Simulation summary

orthorhombic AlMgSe₄Y (Imma), Y-on-Mg antisite defect, in the growth environment that most promotes this defect; r2SCAN+rVV10 with HSE06 band edges (remark: Its formation energy is below zero at every Fermi level, so either the crystal takes up this defect in bulk, or a competing phase that would limit it isn't listed); formation energy E_f of the defect with charge +1 for a Fermi level at the top of the valence band: -1.62 eV; formation energy E_f of the defect with charge 0 for a Fermi level at the top of the valence band: -0.25 eV
CuGaTeSe (Cc), Si on Ga's site, in the growth that favours it most; r2SCAN+rVV10 with HSE06 band edges (remark: further charges may be stable); formation energy E_f of the defect with charge +1 for a Fermi level at the top of the valence band: 0.13 eV; formation energy E_f of the defect with charge 0 for a Fermi level at the top of the valence band: 1.37 eV; formation energy E_f of the defect with charge -1 for a Fermi level at the top of the valence band: 2.52 eV
AgMg2InSe4 (Cm), Sn on In's site, in the growth that favours it most; r2SCAN+rVV10 with HSE06 band edges (remark: further charges may be stable); formation energy E_f of the defect with charge +1 for a Fermi level at the top of the valence band: -0.06 eV; formation energy E_f of the defect with charge -1 for a Fermi level at the top of the valence band: 1.82 eV
cubic As₇Ga₈Sb (F4̄3m), substitutional O impurity at the As site, Wyckoff position 24g (0.0, 0.25, 0.25), chemical potential limit giving the lowest defect formation energy; r2SCAN with HSE06 band edges; formation energy E_f of the defect with charge +1 for a Fermi level at the top of the valence band: 2.07 eV; formation energy E_f of the defect with charge 0 for a Fermi level at the top of the valence band: 2.59 eV; formation energy E_f of the defect with charge -1 for a Fermi level at the top of the valence band: 2.83 eV
LaBiCu2O2S2 (P4mm), N on O's site, in the growth that favours it most; r2SCAN with HSE06 band edges; formation energy E_f of the defect with charge 0 for a Fermi level at the top of the valence band: 3.35 eV; formation energy E_f of the defect with charge -1 for a Fermi level at the top of the valence band: 3.38 eV
monoclinic Au₂F₈Zn (P2₁/c), substitutional Li impurity at the Zn site, in the growth environment that most promotes this defect; r2SCAN with HSE06 band edges (remark: further charges may be stable); formation energy E_f of the defect with charge 0 for a Fermi level at the top of the valence band: 0.88 eV; formation energy E_f of the defect with charge -1 for a Fermi level at the top of the valence band: 2.37 eV
monoclinic In₃Sc₂Se₆Y (C2/m), missing Se atom, 4i site, fractional coordinates 0.28, 0, 0.8, growth regime where this defect forms most readily; r2SCAN+rVV10 with HSE06 band edges (remark: further charges may be stable); formation energy E_f of the defect with charge +2 for a Fermi level at the top of the valence band: 2.55 eV; formation energy E_f of the defect with charge +1 for a Fermi level at the top of the valence band: 2.53 eV; formation energy E_f of the defect with charge 0 for a Fermi level at the top of the valence band: 2.59 eV
α-INTi, I interstitial, reservoirs: phases into which the host would decompose; r2SCAN+rVV10 with HSE06 band edges; formation energy E_f of the defect with charge +1 for a Fermi level at the top of the valence band: 1.79 eV; formation energy E_f of the defect with charge 0 for a Fermi level at the top of the valence band: 2.33 eV
monoclinic Al₂Cs₃Sb₃ (P2₁/m), substitutional O impurity at the Sb site, Wyckoff position 2e (0.68, 0.25, 0.27), at the chemical potential limit most favorable to the defect; r2SCAN+rVV10 with HSE06 band edges; formation energy E_f of the defect with charge +1 for a Fermi level at the top of the valence band: 0.62 eV; formation energy E_f of the defect with charge 0 for a Fermi level at the top of the valence band: 1.83 eV; formation energy E_f of the defect with charge -1 for a Fermi level at the top of the valence band: 3.52 eV
orthorhombic Ca₂S₄Si (Pnma), substitutional F impurity at the S site, Wyckoff position 8d at (0.17, 0.54, 0.27), chemical potential limit that minimizes the defect formation energy; r2SCAN with HSE06 band edges; formation energy E_f of the defect with charge +1 for a Fermi level at the top of the valence band: -0.93 eV; formation energy E_f of the defect with charge 0 for a Fermi level at the top of the valence band: 2.10 eV; formation energy E_f of the defect with charge -1 for a Fermi level at the top of the valence band: 4.78 eV
hexagonal AsPRb₂Zn₂ (P6̄m2), As-on-Zn antisite defect, position 1c, fractional coordinates 1/3, 2/3, 0, growth conditions minimizing the defect's E_f; r2SCAN+rVV10 with HSE06 band edges (remark: further charges may be stable); formation energy E_f of the defect with charge +1 for a Fermi level at the top of the valence band: 0.91 eV; formation energy E_f of the defect with charge 0 for a Fermi level at the top of the valence band: 1.33 eV; formation energy E_f of the defect with charge -1 for a Fermi level at the top of the valence band: 2.22 eV
MgCdTe2 (Pmc21), Li on Cd's site, in the growth that favours it most; r2SCAN+rVV10 with HSE06 band edges (remark: further charges may be stable); formation energy E_f of the defect with charge +1 for a Fermi level at the top of the valence band: 1.33 eV; formation energy E_f of the defect with charge 0 for a Fermi level at the top of the valence band: 1.04 eV; formation energy E_f of the defect with charge -1 for a Fermi level at the top of the valence band: 1.38 eV
monoclinic AgCuGeSe₃ (Cc), missing Ge atom, in the growth environment that most promotes this defect; r2SCAN with HSE06 band edges (remark: further charges may be stable); formation energy E_f of the defect with charge 0 for a Fermi level at the top of the valence band: 2.20 eV; formation energy E_f of the defect with charge -2 for a Fermi level at the top of the valence band: 3.05 eV; formation energy E_f of the defect with charge -3 for a Fermi level at the top of the valence band: 4.09 eV
CuGa2AsSe2 (I-4m2), Cu vacancy, in the growth that favours it most; r2SCAN with HSE06 band edges; formation energy E_f of the defect with charge 0 for a Fermi level at the top of the valence band: 0.58 eV; formation energy E_f of the defect with charge -1 for a Fermi level at the top of the valence band: 0.63 eV
orthorhombic PtSnTe (Pca2₁), substitutional N impurity at the Te site, in the growth environment that most promotes this defect; r2SCAN with HSE06 band edges (remark: further charges may be stable); formation energy E_f of the defect with charge +1 for a Fermi level at the top of the valence band: 5.04 eV; formation energy E_f of the defect with charge -1 for a Fermi level at the top of the valence band: 5.11 eV
monoclinic N₃NbSr₂ (C2/c), missing N atom, 8f (0.17, 0.34, 0.37), growth conditions giving the lowest defect formation energy; r2SCAN with HSE06 band edges (remark: further charges may be stable); formation energy E_f of the defect with charge +3 for a Fermi level at the top of the valence band: -2.74 eV; formation energy E_f of the defect with charge +2 for a Fermi level at the top of the valence band: -2.64 eV; formation energy E_f of the defect with charge +1 for a Fermi level at the top of the valence band: -1.47 eV; formation energy E_f of the defect with charge 0 for a Fermi level at the top of the valence band: 1.01 eV